* LaPtGe2 (Cmcm): r²SCAN resistivity at 300 K 29.0 μΩ cm
* tetragonal TaTiPd₂Cu₂Al₂ (P4̄m2): r²SCAN resistivity at 300 K 34.4 μΩ cm
* tetragonal Mg-Y-Cu compound MgYCu₂ (P4/mmm): GGA-PBEsol resistivity at 300 K 17.2 μΩ cm
* orthorhombic Sr-Mg-Pt compound SrMg₂Pt (Cmcm): r²SCAN resistivity at 300 K 19.0 μΩ cm
* rhombohedral Hf₂CBi (R3̄m): r²SCAN resistivity at 300 K 26.5 μΩ cm
* tetragonal Lu₂BC₂ (I4/mmm): r²SCAN resistivity at 300 K 23.0 μΩ cm
* orthorhombic ordered Ba₀.₅Ca₀.₅PdAl₂ (Amm2): r²SCAN resistivity at 300 K 25.1 μΩ cm
* LiCuSb (P63mc): r²SCAN resistivity at 300 K 20.9 μΩ cm
* tetragonal Zr-Ru-Cu compound Zr₄RuCu (P4/mmm): GGA-PBEsol resistivity at 300 K 22.8 μΩ cm
* HfVB4 (P6/mmm): r²SCAN resistivity at 300 K 8.9 μΩ cm
* orthorhombic Mg-Y-Al compound MgYAl₄ (Immm): GGA-PBEsol resistivity at 300 K 15.8 μΩ cm
* tetragonal strontium copper phosphide (SrCu₄P₃) (P4/mmm): r²SCAN resistivity at 300 K 20.3 μΩ cm
* orthorhombic Ca-Pd-Cu-Al compound Ca₂PdCuAl₄ (Amm2): r²SCAN resistivity at 300 K 17.8 μΩ cm
* monoclinic Ti₃VC₂Si₂ (Pm): r²SCAN resistivity at 300 K 37.3 μΩ cm
* orthorhombic Mg-Al compound MgAl (Cmcm): GGA-PBEsol resistivity at 300 K 5.6 μΩ cm [observed: MgAl (phase not stated): resistivity = 38 μΩ cm]
* ScTiSnN (P-6m2): GGA-PBEsol resistivity at 300 K 23.8 μΩ cm